Calculations on strontium tin oxide (SrSnO3) (space group R-3) with DFT (r2SCAN) yield a magnetic moment of 0.00 μB/formula unit.

Calculations on MnCrO4 (space group P21/m) with PBE+U (remark: another spin order may be lower) yield a magnetic moment per formula unit of 5.00 μB.